Computed values

Within r²SCAN, YTeF in P4/nmm is found to have an enthalpy of formation of -2.84 eV per atom.

An O self-interstitial in Ca$_{4}$Ta$_{2}$O$_{9}$ in P2$_{1}$/c was studied in r²SCAN with HSE06 band edges (remark: further charges may be stable), where its ZPL (h⁺ capture at q = -2) equals 2.84 eV, its Franck-Condon shift d$_{FC}$ for capture of a hole by a center of charge -2 equals 1.19 eV, its vertical emission energy for radiative hole capture by the -2 state equals 1.65 eV and its luminescence band width at 300 K for capture of a hole by the defect with charge -2 equals 0.65 eV.

Within r²SCAN+U, Rb$_{2}$KUCl$_{8}$ in P2/m is found to have a μ_0M_s of 0.025 T.

Within r²SCAN, Mg$_{3}$CrHf$_{2}$N$_{6}$ in C2/m is found to have a ρ of 7.40 g/cm³.

Within r²SCAN+rVV10, amorphous Ge24Ag9Te67 (remark: a learned potential made the glass; its conductivities tend to be high) is found to have a glass-limit thermal conductivity at 300 K from Cahill's formula of 0.27 W m⁻¹ K⁻¹, a Cahill–Pohl κ$_{min}$(T → ∞) of 0.28 W m⁻¹ K⁻¹, a longitudinal acoustic (LA) sound velocity v$_{LA}$ of 2.46 km s⁻¹ and a transverse sound speed c$_{T}$ of 1.29 km s⁻¹.

CuB2C8N8 (copper(II) tetracyanidoborate) in No. 12 was studied in r²SCAN+rVV10, where its Curie–Weiss θ equals -0.21 K.

Within HSE06, MoCo in P4/mmm (-2% biaxial strain in the (001) plane) is found to have a V/N of 12.1 Å3/atom.

Within r²SCAN with HSE06 band edges, Cu-site Gd in Cu$_{2}$WO$_{4}$ in P-1 (site 2i at 0.22 0.7 0.4) (remark: further charges may be stable) is found to have a number of unpaired electrons outside 4f shells in charge state +2 of 0.00 and a number of unpaired electrons outside 4f shells in charge state +1 of 1.